Simulation summary

r2SCAN+rVV10 with HSE06 band edges run on CuInSe2(110)/GaAs(110) heterojunction finished: VBM of CuInSe2 relative to GaAs = -0.28 eV
r2SCAN run on LaRh4B in P6/mmm finished: lightness (L*) = 83, CIE a* = -1, color parameter b* = 1, C* value in CIELAB color space = 2
r2SCAN run on Sc4SiPS2, (100) film, about 10 Å thick finished: vacuum work function = 3.65 eV
r2SCAN+rVV10 and r2SCAN run on Sb2SeS2 in R-3m finished: strongest infrared line wavenumber = 59 1/cm, intensity of the strongest IR band = 4505 km/mol, infrared intensity sum = 5751 km/mol, largest ωLO among the polar modes = 258 1/cm
CAM-B3LYP run on Bi2Mo3O12 in P21/c, on the r2SCAN structure finished: calculated smallest valence-to-conduction band separation at the same k-point = 6.64 eV; vs expt.: band gap 2.88 eV
r2SCAN+rVV10 with HSE06 band edges run on Pmmm KAuO2(010) on F-43m InP(100) finished: VBM of KAuO2 relative to InP = -1.87 eV, CBM of KAuO2 relative to InP = -0.357 eV
r2SCAN+U run on LiMoO2 in R-3m finished: shear elastic modulus = 36.5 GPa, E = 97.8 GPa, Poisson's ratio σ = 0.34, mass density = 5.51 g/cm3, incompressibility K = 101 GPa, universal elastic anisotropy (AU) = 1.8
GAM run on LaIrZn in P-6m2, (11-20) surface, 4.3 Å film (remark: doubtful) finished: electronic density of states near the Fermi level (within about 0.2 eV) = 0.491 states/eV per atom
r2SCAN run on La3Ga5NbO14 in C2 finished: electron band mass = 0.84 m_e
r2SCAN+rVV10 with HSE06 band edges run on BaZrO3(100)/Ge(100) heterojunction finished: VBM of BaZrO3 relative to Ge = -3.84 eV, CBM of BaZrO3 relative to Ge = 0.171 eV
r2SCAN run on Ta4AlC2P in P-6m2 finished: resistivity–mean free path product along the worst axis = 27.1 ×10⁻¹⁶ Ω m²
r2SCAN+rVV10 run on SrGaSb in Pnma finished: reflectivity for light of wavelength 450 nm = 48 %, reflectivity for light of wavelength 550 nm = 47 %, reflectivity for light of wavelength 633 nm = 44 %, reflectivity for light of wavelength 650 nm = 44 %
r2SCAN run on SrPd5Sn3 in Cmcm finished: density of states at the Fermi level with spin-orbit coupling = 0.44 per eV per atom
r2SCAN+rVV10 run on RuSb2Te in Immm finished: main component Vzz of the EFG tensor at Ru = 8.52 ×10²¹ V/m², Ru quadrupolar asymmetry parameter ηQ = 0.32, Ru quadrupolar coupling constant CQ (absolute value) = 94.7 MHz, highest Ru NQR frequency = 27.9 MHz, main component Vzz of the EFG tensor at Te = -26.1 ×10²¹ V/m², Te quadrupolar asymmetry parameter ηQ = 0.74
HSE06 run on ThNBr in P4/nmm, O on N's site finished: transition level ε(+/0) measured from the VBM = 3.60 eV, transition level ε(+/0) measured down from the CBM = 0.03 eV
r2SCAN run on C15 NaPt2 in Fd-3m finished: main component Vzz of the EFG tensor at Na = 0.00 ×10²¹ V/m²
HSE06 run on NbTa3CN3 in P3m1 finished: cell volume per atom = 10.8 Å³/atom
r2SCAN+rVV10 run on Au2BiSb3 in R-3 finished: reflectivity for light of wavelength 450 nm = 65 %, reflectivity for light of wavelength 550 nm = 64 %, reflectivity for light of wavelength 633 nm = 65 %, reflectivity for light of wavelength 650 nm = 65 %
r2SCAN run on CaYPd2 in P4/mmm finished: single-crystal elastic constant C11 = 117 GPa, single-crystal elastic constant C12 = 49.4 GPa, single-crystal elastic constant C13 = 43.9 GPa, single-crystal elastic constant C33 = 111 GPa, single-crystal elastic constant C44 = 25.3 GPa, single-crystal elastic constant C66 = 30.8 GPa
r2SCAN run on Sc4CS in Imma finished: bare Drude plasma energy = 2.44 eV, smallest eigenvalue of the unscreened plasma frequency tensor = 2.12 eV, ħω of the lowest plasmon = 14.06 eV, percentage of solar radiation absorbed by an opaque slab = 54 %, VLT (10 nm film) = 43 %, width of the hyperbolic region = 0.00 eV
r2SCAN+rVV10 and HSE06 run on Bi2AuF12 in P-1 finished: optical permittivity ε_opt = 2.80, ionic permittivity = 3.29, index of refraction (n) = 1.67, birefringence = 0.090, sub-bandgap reflectance = 0.064, clamped-ion polarisability = 19.4 Å³ per formula unit
r2SCAN+SOC run on Pt5Cu(110) surface in P4/mmm, 7.8 Å thick layer (remark: doubtful) finished: electronic density of states near the Fermi level (within about 0.2 eV) = 1.229 states/eV per atom
r2SCAN + SOC run on BaAg2SnSe3S in P1, electrons (remark: The undoped crystal's own electrons and holes change the coefficient by 10 μV/K or more up to 10¹⁸ per cm³ at 600 K and up to 10¹⁹ at 900 K, and the second set's often at heavier doping and lower temperature too. Those values hang on the gap, and on giving electrons and holes the same relaxation time. r2SCAN usually makes a gap too narrow. HSE06 gives these bands a gap of 0.98 eV) finished: highest power factor normalised by the relaxation time at 300 K with a Seebeck coefficient of magnitude no less than 100 microvolts per K = 2.3 ×10¹⁰ W/(m K² s), highest power factor normalised by the relaxation time at 600 K with a Seebeck coefficient of magnitude no less than 100 microvolts per K = 7.3 ×10¹⁰ W/(m K² s)
HSE06 run on SrLaPd2As2 in P-3m1, Ba substituting for Sr (BaSr), substituted fraction x = 1/4 finished: electronic density of states near the Fermi level (within about 0.4 eV) = 0.228 states/eV per atom